Computed values

formula	space group	method	remark	result
tetragonal IrTa$_{2}$	I4/mmm	PBEsol	-	unit-cell volume 99.05 Å³; number of formula units Z 2
Cd2SSe	R-3m	PBE	-	unit-cell volume (hexagonal axes) 264.6 Å³; number of formula units Z 3
rhombohedral InMn$_{2}$O$_{6}$Sb	R3	r2SCAN	not the ground state	unit-cell volume (hexagonal axes, 30 atoms) 356.0 Å³; volume per atom 11.87 Å³
CaMoF6	R-3	r2SCAN+U	-	unit-cell volume (hexagonal axes) 391.2 Å³; number of formula units Z 3
CrAl	Cmcm	r2SCAN	doubtful	unit-cell volume 105.9 Å³; number of atoms in the cell 8; volume per atom 13.23 Å³
μ-Fe$_{7}$Mo$_{6}$	-	PBEsol	-	unit-cell volume (hexagonal axes, Z = 3) 484.4 Å³
tetragonal GeHfO$_{4}$	P$\bar{4}$m2	SevenNet-l3i5 (machine-learned potential)	-	unit-cell volume (6 atoms) 65.04 Å³; volume per atom 10.84 Å³
tetragonal CdHgPb$_{2}$Se$_{4}$	I$\bar{4}$2m	HSEsol	-	unit-cell volume 531.8 Å³; number of formula units Z 2